First-principles data

Within DFT-r2SCAN, LiGaF4 [Cmmm] is found to have a formation energy of -3.0 eV/atom. Within DFT-r2SCAN, Sr3Zn3Si2 [Cmcm] is found to have an electrons per atom (filled shells, Zn 3d) of 10, a band centre from the Fermi level (filled shells, Zn 3d) of -7.36 eV, an electrons per atom (filled shells, Si 3p) of 4.2 and a band centre from the Fermi level (filled shells, Si 3p) of -1.98 eV. Rb2Pt3S4 [Fmmm] was studied in r²SCAN+rVV10, where its quadrupole coupling size (S) equals 6.60 MHz and its highest NQR line (S) equals 3.31 MHz. Pa-3 MgSe2(100) on P42/mnm SnO2(110) was studied in r²SCAN+rVV10 with HSE06 band edges, where its valence offset (film less substrate) equals 2.37 eV and its conduction offset (film less substrate) equals 2.18 eV. R-3m RbLaO2(10-14) on P63mc GaN(11-20) was studied in r²SCAN+rVV10, where its work of separation equals 1.63 J/m², its shortest distance across equals 1.93 Å and its interface dipole equals -3.33 eV. Within r²SCAN+U, iron vanadium fluoride (FeVF<sub>6</sub>) [R-3] is found to have a site moments (Fe) of 4.08 μB, a site moments (V) of -1.48 μB and a site moments (F) of 0.07 μB. strontium palladium tin antimonide (Sr<sub>2</sub>Pd<sub>4</sub>Sn<sub>3</sub>Sb) [P-4m2] was studied in DFT-r2SCAN, where its plasma frequency equals 4.47 eV, its rms Fermi velocity equals 6.42 ×10⁵ m/s, its resistivity times mean free path equals 16.5 ×10⁻¹⁶ Ω m², its lowest plasma frequency equals 2.59 eV, its highest plasma frequency equals 5.15 eV and its resistivity times mean free path along best axis equals 12.2 ×10⁻¹⁶ Ω m². HfCs<sub>2</sub>Br<sub>5</sub>I [I4mm] was studied in DFT-r2SCAN (remark: without LO-TO splitting), where its highest zone-center phonon equals 196 cm-1.